* SrSc34O6N29 in No. 87: DFT-r2SCAN unit-cell volume 1603 Å³, number of atoms in the cell 140